PET-MAD-S 1.6 (machine-learned potential) run on CuBaP (P63/mmc) finished: unit cell volume (6 atoms) = 139.7 Å³
HSEsol run on Sn2CaGeO7 (Cmcm) finished: unit cell volume = 485.8 Å³, number of atoms in the cell = 44
SevenNet-0 (machine-learned potential) run on Ca2Ga4SO7 (R3m) finished: unit cell volume (hexagonal axes, Z = 3) = 542.4 Å³
r²SCAN+rVV10 run on C12H10Br2FeN2O6 (P21/c) finished: unit cell volume (66 atoms) = 696.3 Å³
PET-MAD-S 1.6 (machine-learned potential) run on AgCu2BiF8 (I-4) finished: unit cell volume (Z = 2) = 321.5 Å³
SCAN run on B2PAs (P3m1) finished: unit cell volume (Z = 1) = 50.42 Å³, volume per atom = 12.60 Å³
r²SCAN+rVV10 run on SrLi2GeTe4 (I-42m) finished: unit cell volume = 481.6 Å³, number of atoms in the cell = 16
r²SCAN+rVV10 run on ordered Rb0.5K0.5Te (Pmc21) finished: unit cell volume (8 atoms) = 294.6 Å³
DFT (r2SCAN) run on RuNbCa (P4/nmm) finished: unit cell volume = 138.8 Å³, number of formula units Z = 2, volume per atom = 23.14 Å³
r²SCAN+rVV10 run on PdSe2Br2 (C2/m) finished: unit cell volume (Z = 2) = 245.4 Å³
PET-OMat (a learned potential that was trained on PBE), at its own relaxed structure and not DFT's run on HoIr (Pm-3m) finished: unit cell volume (2 atoms) = 39.64 Å³
DFT (r2SCAN) run on LaNi2H6 (P6/mmm) finished: unit cell volume = 75.24 Å³, number of atoms in the cell = 9
DFT (r2SCAN) run on MnSn2 (I4/mcm) finished: unit cell volume (12 atoms) = 252.8 Å³
DFT (PBEsol) run on Sc2SSe2 (C2/m) finished: unit cell volume (Z = 4) = 444.2 Å³
SevenNet-0+D3(BJ) (machine-learned potential) run on BaS2O6 (R3) finished: unit cell volume (hexagonal axes) = 512.6 Å³, number of atoms in the cell = 27
DFT (r2SCAN) run on Pt8La2B (Amm2) finished: unit cell volume (Z = 2) = 394.9 Å³
DFT (r2SCAN) run on FeAg3F7 (Cmmm) finished: unit cell volume (22 atoms) = 308.3 Å³, volume per atom = 14.01 Å³
DFT (r2SCAN) run on RuB2S3 (P6322) finished: unit cell volume (12 atoms) = 160.4 Å³, volume per atom = 13.37 Å³
r²SCAN+rVV10 run on TaLiK2Se2S2 (Fmm2) finished: unit cell volume (32 atoms) = 826.9 Å³
DFT (PBEsol) run on GaMo (R-3m) finished: unit cell volume (hexagonal axes) = 90.86 Å³, number of formula units Z = 3, volume per atom = 15.14 Å³
PET-OMat-S+D3(BJ) (machine-learned potential) run on MgS (P42/mnm) finished: unit cell volume = 185.0 Å³, number of atoms in the cell = 8
vdW-DF2 run on RhRbSe2 (R3m) finished: unit cell volume (hexagonal axes, Z = 3) = 326.3 Å³
HISS run on AgInSn2 (P4/mmm) finished: unit cell volume = 97.93 Å³, number of formula units Z = 1
DFT (r2SCAN) run on Zn4Te3Se (P-43m) finished: unit cell volume = 216.6 Å³, number of atoms in the cell = 8
hybrid DFT (HSE06) run on Nb2TiSi2 (P4/mbm) finished: unit cell volume (10 atoms) = 153.5 Å³
DFT (r2SCAN) run on BiK (P21/c) finished: unit cell volume = 662.4 Å³, number of atoms in the cell = 16
DFT (PBEsol) run on ZrVCN (R3m) finished: unit cell volume (hexagonal axes) = 124.8 Å³, number of formula units Z = 3
DFT (r2SCAN) run on Ag2CsBr2Cl (Ama2) finished: unit cell volume (24 atoms) = 802.3 Å³
DFT (r2SCAN) run on Hf7PdO16 (P1) finished: unit cell volume = 536.6 Å³, number of formula units Z = 2
hybrid DFT (HSE06) run on AlTi4Mg3 (P4/mmm) finished: unit cell volume = 142.8 Å³, number of atoms in the cell = 8, volume per atom = 17.85 Å³
r²SCAN+D4 run on BiTeO3F (P21) finished: unit cell volume (12 atoms) = 183.1 Å³
DFT (r2SCAN) run on Ag2PdHf2 (I4/mmm) finished: unit cell volume (10 atoms) = 183.4 Å³